When CdPbSeTe [No. 160] is calculated with DFT-PBEsol, the cell volume V (hexagonal axes) is 330.7 Å³ and the number of atoms in the cell is 12.